First-principles data

Sc$_{2}$CoIn (001) surface (P4/mmm), In termination above Sc
functional: r2SCAN
workfunction: 3.97 eV

monoclinic HfO$_{2}$ (P2$_{1}$/c), nearest-neighbor In$_{\mathrm{Hf}}$–In$_{\mathrm{Hf}}$ pair
functional: HSE06
metastable trap level E$_{t}$ − E$_{v}$ (0/-1): 1.68 eV
metastable trap depth E$_{c}$ − E$_{t}$ (0/-1): 4.00 eV
metastable trap level E$_{t}$ − E$_{v}$ (-1/-2): 0.90 eV
metastable trap depth E$_{c}$ − E$_{t}$ (-1/-2): 4.78 eV

CaSc$_{2}$VO$_{6}$ (P1)
functional: r2SCAN+U
high-frequency edge of the phonon DOS: 744 cm-1
ω$_{LO}$,max at Γ: 744 cm-1
mean vibrational frequency: 362 cm-1
Debye temperature θ$_{D}$ from the average phonon frequency: 694 K
zero-point energy (ZPE): 67.2 meV per atom

BaCaGa$_{2}$ (Cmcm)
functional: r2SCAN
Ba 5d partial density of states at the Fermi level per eV per Ba atom: 0.41
Ca 3d partial density of states at the Fermi level per eV per Ca atom: 0.16
Ga 4s partial density of states at the Fermi level per eV per Ga atom: 0.002
Ga 4p partial density of states at the Fermi level per eV per Ga atom: 0.16

TlOsO$_{3}$ (R$\bar{3}$), double counting: following, kelvin: 600
functional: r2SCAN+DMFT at 600 K, paramagnetic
calculated paramagnetic-phase band gap from dynamical mean-field theory: 0.0 eV

Cu$_{2}$MgSiSe$_{4}$ (I$\bar{4}$2m), at 600 K
functional: r2SCAN
phonon frequency below which 50% of the heat is carried for a grain size of 100 nm: 40 cm-1
phonon frequency below which 90% of the heat is carried for a grain size of 100 nm: 114 cm-1

wurtzite ZnO, nearest-neighbor Li$_{\mathrm{Zn}}$–Li$_{\mathrm{i}}$ pair
functional: HSE06
remark: a level of Li_Zn(0) may be missing; Li_Zn probably holds its hole too weakly here
association energy for Fermi energy at the valence band edge (positive if bound): 0.73 eV
association energy for neutral pair from neutral constituents (positive if bound): 3.26 eV

C$_{8}$H$_{26}$Br$_{6}$O$_{4}$S$_{4}$Te (P$\bar{1}$)
functional: r2SCAN shifted to the HSE06 gap + SOC
refractive index n for 589 nm light polarised at 38° to the c axis: 2.03
589 nm refractive index along an indicatrix axis inclined at 20° to b: 2.06
index of refraction at 589 nm along a principal axis tilted 22° from a: 2.07

NaYb$_{2}$OsO$_{6}$ (Pmn2$_{1}$)
functional: r2SCAN
m$_{e}$* along c: 9.1 m₀
electron effective mass along the b axis: 21 m₀
m$_{e}$* along a: 27 m₀

SrCaGa4O8 (Imm2)
functional: r2SCAN
remark: signs depend on the cell's orientation
piezoelectric strain coefficient d$_{15}$: -0.3 pC/N
piezoelectric strain coefficient d$_{24}$: -15.1 pC/N
piezoelectric strain coefficient d$_{31}$: 2.5 pC/N
piezoelectric strain coefficient d$_{32}$: 6.3 pC/N
piezoelectric strain coefficient d$_{33}$: -12.1 pC/N

Ba$_{2}$Ga$_{3}$Al$_{4}$Ge (P$\bar{4}$m2)
functional: r2SCAN
average imaginary part of the interband relative permittivity (800–2500 nm): 23

Ta$_{3}$MnFe$_{8}$ (R3m)
functional: r2SCAN
mean Bader charge on tantalum atoms: 0.90 e
mean Bader charge on manganese atoms: 0.39 e
mean Bader charge on iron atoms: -0.39 e

NaTbO$_{2}$ (I4$_{1}$/amd), at 600 K
functional: r2SCAN
ω at 50% κ$_{ph}$ accumulation: 47 cm-1
ω at 90% κ$_{ph}$ accumulation: 258 cm-1

BaCaMg (Imma)
functional: HSE12s
remark: doubtful: the average over energy may be far from the value at the Fermi level itself, and can even change the other way
near-Fermi-level density of states (DOS, window half-width ≈ 0.2 eV): 1.025 states/eV per atom

HfSnSe$_{3}$ (P2$_{1}$/m)
functional: r2SCAN+rVV10
dE_g/dP: -110 meV/GPa
calculated band gap volume deformation potential: 3.10 eV
calculated slope of the minimum direct gap vs. ln(V/V$_{0}$): 3.03 eV
K: 28.2 GPa

AlRuO$_{4}$ (P2$_{1}$/c)
functional: r2SCAN
E$_{form}$: -1.98 eV atom⁻¹